Simulation summary

| formula | symmetry | functional | calculated band gap [eV] |
|---|---|---|---|
| inverse spinel Zn2SnO4 | Imma | HSE06 | 2.84 |
| Cu1 Ir1 Pt6 Si4 | P-42m | r²SCAN | 0.00 |